Computed values

r²SCAN run on RbLiBaF4 in Cmcm finished: rubidium electric field gradient (Vzz) = 1.05 ×10²¹ V/m², η of the EFG at Rb = 0.15, magnitude of the Rb quadrupole coupling constant = 3.38 MHz, highest nuclear quadrupole resonance frequency of rubidium = 1.70 MHz, lithium electric field gradient (Vzz) = 0.121 ×10²¹ V/m², η of the EFG at Li = 0.23
LDA run on AgAlSnS4 in I-4, +1.6% biaxial strain in the (001) plane finished: V/N = 22.5 A^3/atom
r2SCAN with HSE06 band edges run on Pb3ZrTi2O9 in Cm, Bi_Pb center, site 2a at 0 0 0, in the growth that favours it most (remark: further charges may be stable) finished: defect formation energy with EF halfway between the VBM and CBM = -0.12 eV
r²SCAN run on RbGa3 in I-4m2 finished: elastic tensor component C11 = 89.1 GPa, elastic tensor component C12 = 6.1 GPa, elastic tensor component C13 = 14.5 GPa, elastic tensor component C33 = 91.7 GPa, elastic tensor component C44 = 29.5 GPa, elastic tensor component C66 = 14.7 GPa
r2SCAN+rVV10 run on Ba2SbAs in Cm finished: magnitude of the As quadrupole coupling constant = 211 MHz, highest nuclear quadrupole resonance frequency of arsenic = 105 MHz
HSE06 with spin–orbit coupling run on GaAs/Hg0.375Zn0.625S0.6875Se0.25Te0.0625 heterostructure on Ge(110) (remark: this method failed a lab check: barrier for electrons) finished: conduction band lineup (Hg0.375Zn0.625S0.6875Se0.25Te0.0625 measured from GaAs) = -0.501 eV
r²SCAN run on RhBO3 in R-3c, (10-14) face finished: specific surface energy = 1.40 J/m2
r²SCAN run on Na3NbF8 in C2/c finished: energy spacing of the two uppermost valence bands = 0.00 eV